First-principles data

When RuZr6As2 (P-62m) is calculated with r²SCAN, the Im ε_inter at ħω = 3 eV is 15 and the Im ε_inter at ħω = 5 eV is 11.
We ran r²SCAN on Ag4PdMg5 (P4/mmm) and found that its Im ε_inter at ħω = 0.5 eV is 61, its Im ε_inter at ħω = 0.75 eV is 29, its Im ε_inter at ħω = 1 eV is 10, its Im ε_inter at ħω = 1.25 eV is 5.9, its Im ε_inter at ħω = 1.5 eV is 6.0 and its Im ε_inter at ħω = 2 eV is 10.
We ran r²SCAN on Zn3Mg2Ca (P6_3/mmc) and found that its Im ε_inter at ħω = 3 eV is 6.8 and its Im ε_inter at ħω = 5 eV is 3.5.
When Ni7MgAs2 (I4/mmm) is calculated with r²SCAN, the Im ε_inter at ħω = 0.5 eV is 56, the Im ε_inter at ħω = 0.75 eV is 52, the Im ε_inter at ħω = 1 eV is 48, the Im ε_inter at ħω = 1.25 eV is 39, the Im ε_inter at ħω = 1.5 eV is 28 and the Im ε_inter at ħω = 2 eV is 19.